Task: estimate the r²SCAN result for Sc2MgHfAs4 [P2/m].
Answer: abs(CQ) for Hf 362 MHz and highest pure quadrupole resonance frequency of hafnium 75.5 MHz